Computed values

Sc$_2$ZrIr$_3$ (Cmmm)
functional: r2SCAN
lightness in the CIE L*a*b* color space: 74
colour parameter a*: 6
CIELAB b*: 7
CIELAB chroma C*: 9

LaAsSe (Cmce)
functional: r2SCAN+rVV10
Bader volume averaged over La sites: 20.9 Å^3
Bader volume averaged over As sites: 25.6 Å^3
Bader volume averaged over Se sites: 29.8 Å^3

Ba4Pd2Bi5 (P2/m)
functional: r2SCAN+rVV10
Ba 5d contribution to N(E$_F$) in states per eV per Ba atom: 0.27
Pd 4d contribution to N(E$_F$) in states per eV per Pd atom: 0.21
Bi 6s contribution to N(E$_F$) in states per eV per Bi atom: 0.029
Bi 6p contribution to N(E$_F$) in states per eV per Bi atom: 0.49

Ba$_2$Mg$_6$Si$_2$Ge (Cm)
functional: SevenNet-l3i5 (machine-learned potential)
E$_{form}$: -0.26 eV/atom